{"formula": "CuFeP2O6", "sg": "No. 146", "xc": "PET-OMat-S (machine-learned potential)", "unit cell volume (hexagonal axes) [Å³]": 447.7, "number of atoms in the cell": 30}
{"formula": "Ga2Zn3Pd3Ba3Si", "sg": "No. 8", "xc": "DFT-PBEsol", "unit cell volume [Å³]": 563.9, "number of atoms in the cell": 24}
{"formula": "AgLi2Cl3", "sg": "No. 71", "xc": "BEEF-vdW", "unit cell volume (12 atoms) [Å³]": 242.4}
{"formula": "AgCr2Te4", "sg": "No. 227", "xc": "PET-OMat-S (machine-learned potential)", "unit cell volume [Å³]": 1522, "number of formula units Z": 8, "volume per atom [Å³]": 27.17}